With r2SCAN, we obtain for tetragonal Co4Rh4Si (#139) a net magnetic moment of 10.16 μB/formula unit. With r2SCAN, we obtain for rhombohedral Cu7O3 (#148) a net magnetic moment of 0.00 μB/formula unit. Calculations on cubic Al3ClHf3Li4O12 (#218) with r2SCAN yield a net magnetic moment of 0.00 μB/formula unit. With r2SCAN+rVV10, we obtain for triclinic AuPt7Sb16 (#2) a net magnetic moment of 0.00 μB/formula unit. Calculations on trigonal Co3GeMn2 (#164) with r2SCAN yield a net magnetic moment of 9.02 μB/formula unit. With r2SCAN+rVV10, we obtain for monoclinic As3Ba2Cd2 (#12) a net magnetic moment of 0.00 μB/formula unit. Calculations on hexagonal Co5Mo (#189) with r2SCAN (remark: doubtful) yield a net magnetic moment of 6.61 μB/formula unit. Calculations on orthorhombic In3Ir5S12 (#74) with r2SCAN+rVV10 yield a net magnetic moment of 0.00 μB/formula unit. Calculations on triclinic CrO11Sn4 (#2) with r2SCAN+rVV10 yield a net magnetic moment of 0.00 μB/formula unit. With r2SCAN+U+rVV10, we obtain for orthorhombic CoI5W (#40) a net magnetic moment of 0.00 μB/formula unit. With r2SCAN, we obtain for tetragonal AgCuF6Mn (#102) a net magnetic moment of 3.00 μB/formula unit. Calculations on cubic Cd8Se7Te (#216) with HSE06 yield a net magnetic moment of 0.00 μB/formula unit. Calculations on Zr4TcPd11 (I4/mmm) with r2SCAN yield a net magnetic moment of 0.00 μB/formula unit. With rSCAN, we obtain for cubic NiPd (#221) (remark: another spin order may be lower) a net magnetic moment of 1.13 μB/formula unit. Calculations on orthorhombic FeMo2O8Tl (#62) with r2SCAN+U yield a net magnetic moment of 0.00 μB/formula unit. Calculations on trigonal AgBr6NpTl (#163) with r2SCAN+rVV10 yield a net magnetic moment of 3.00 μB/formula unit. Calculations on ZrS3 (P21/m) with optB86b-vdW yield a net magnetic moment of 0.00 μB/formula unit. With r2SCAN, we obtain for rhombohedral BaO3Sb (#148) a net magnetic moment of 0.00 μB/formula unit. With r2SCAN+rVV10, we obtain for tetragonal HgO4Rb2Te (#123) a net magnetic moment of 0.00 μB/formula unit. With r2SCAN+D4, we obtain for tetragonal Hf3PoTeTi (#99) a net magnetic moment of 0.00 μB/formula unit. Calculations on tetragonal Mn3O8Ta2 (#88) with vdW-DF-cx (remark: in its own antiferromagnetic order) yield a net magnetic moment of 0.00 μB/formula unit. Calculations on rhombohedral La2NiOs3 (#166) with r2SCAN yield a net magnetic moment of 0.00 μB/formula unit. With PBEsol, we obtain for hexagonal plutonium trifluoride (#194) a net magnetic moment of 5.0 μB/formula unit. Calculations on orthorhombic AlBi2Y5 (#55) with r2SCAN+rVV10 yield a net magnetic moment of 2.44 μB/formula unit.